Computed values

HSE predicts that a tellurium substitutional on bismuth in LaPdBi (F-43m, cubic) (remark: further charges may be stable) has a (0/+) thermodynamic transition level above the valence band edge of 0.46 eV and a donor ionization energy (0/+) of 0.01 eV. PBE0 gives a germanium–oxygen divacancy in rutile germanium dioxide (remark: the host may rearrange around v_Ge–v_O(+1); v_Ge–v_O can rearrange into a lower defect) a (-/+) thermodynamic transition level above the valence band edge of 1.68 eV. HSE predicts that an oxygen interstitial in BaAl2O(BO3)2 (R32, rhombohedral) has a (0/+) thermodynamic transition level above the valence band edge of 0.98 eV, a donor ionization energy (0/+) of 5.41 eV, an acceptor ionization energy (-/0) of 3.15 eV, a (-/0) thermodynamic transition level below the conduction band edge of 3.24 eV, a (2-/-) thermodynamic transition level above the valence band edge of 3.54 eV and a (2-/-) thermodynamic transition level below the conduction band edge of 2.85 eV. r2SCAN+rVV10 with HSE06 band edges predicts that a sodium monovacancy in C2H8NNaO6P2 (P-1, triclinic) (remark: further charges may be stable) has an acceptor ionization energy (-/0) of 2.03 eV and a (-/0) thermodynamic transition level below the conduction band edge of 5.20 eV. DD-RSH-CAM gives a lithium substitutional on calcium in Ca3Al2As4 (C2/c, monoclinic) (on the 8f position with (x, y, z) = (0.12, 0.37, 0.98)) an acceptor ionization energy (-/0) of 0.01 eV and a (-/0) thermodynamic transition level below the conduction band edge of 1.85 eV. PBE0 predicts that an oxygen monovacancy paired with a hydrogen interstitial in C-type yttrium oxide (remark: the atom fills the vacancy) has a (+/3+) thermodynamic transition level above the valence band edge of 2.33 eV and a (-/+) thermodynamic transition level above the valence band edge of 5.26 eV. HSE gives a bismuth interstitial in Bi3Al5O12 (Ia-3d, cubic) a (+/3+) thermodynamic transition level above the valence band edge of 2.81 eV, a (+/3+) thermodynamic transition level below the conduction band edge of 1.56 eV, a (-/+) thermodynamic transition level above the valence band edge of 2.85 eV and a (-/+) thermodynamic transition level below the conduction band edge of 1.51 eV. HSE gives antisite nitrogen on the boron sublattice paired with a boron monovacancy in h-boron nitride (remark: N_B–v_B(+2) may not be converged) a (+/2+) thermodynamic transition level above the valence band edge of 1.16 eV and a (+/2+) thermodynamic transition level below the conduction band edge of 4.39 eV.